At the r²SCAN+U level, MnTi(PO4)2 [R3] shows a distance to the convex hull of 14 meV atom⁻¹ and a volumetric mass density of 3.25 g/cc.
At the DFT-r2SCAN level, the Li-Ti-Ru-Bi compound LiTiRuBi [No. 216] (same cell size and shape as LiTiRuSb) shows an average nearest-neighbour interatomic distance of 2.703 Å and a mean distance d_avg of the 8 nearest atoms from the Bi site of 2.703 Å.
According to DFT-r2SCAN, NiAsS [No. 31] has a magnitude of the As quadrupole coupling constant of 146 MHz, a highest-frequency As NQR line of 73.2 MHz, a main component Vzz of the EFG tensor at S of 8.32 ×10²¹ V/m², an asymmetry parameter of the electric field gradient at S of 0.67, a magnitude of the S quadrupole coupling constant of 14.0 MHz and a highest-frequency S NQR line of 7.49 MHz.
At the r²SCAN+rVV10 level, Pb3Sb2Te2S4 [R-3m] shows a slope of Eg versus pressure of -88.6 meV/GPa, a calculated band-gap deformation potential dE_g/d ln V of 3.48 eV, a calculated change in the smallest direct energy gap per unit volumetric strain of 3.48 eV and a K of 39.2 GPa.